Ba2GeO2S2 (space group P21/m)
functional: PBEsol
cell volume (14 atoms): 303.3 Å³
volume per atom: 21.67 Å³

zircon-type CaCrO4
functional: revPBE
unit-cell volume: 353.4 Å³
number of formula units Z: 4
volume per atom: 14.72 Å³

Co3O4 (space group Cmmm)
functional: r²SCAN+U
volume of the unit cell (Z = 2): 137.6 Å³

Cu7Al16 (space group Fm-3m)
functional: r2SCAN
conventional cell volume: 1489 Å³
number of formula units Z: 4

Cr2AlC (space group R3m)
functional: HSE06
cell volume V (hexagonal axes, Z = 3): 128.2 Å³

AuCu3As2 (space group P-4m2)
functional: WC
unit-cell volume: 91.86 Å³
number of atoms in the cell: 6

CdZnO2 (space group P-4m2)
functional: PBE
cell volume V: 57.61 Å³
number of atoms in the cell: 4

Li3GaAl2As2Te2Br2 (space group P-4m2)
functional: r²SCAN+rVV10
volume of the conventional unit cell: 304.1 Å³
number of atoms in the cell: 12
volume per atom: 25.34 Å³